DFT results

Crystal	Space group	Method	Cu 3d PDOS per atom integrated over occupied states	Band center ε_3d − EF of occupied Cu states [eV]	Au 5d PDOS per atom integrated over occupied states	Band center ε_5d − EF of occupied Au states [eV]
Ca₃CuAu	C2/m, No. 12	DFT-r2SCAN	9.9	-3.12	9.9	-4.73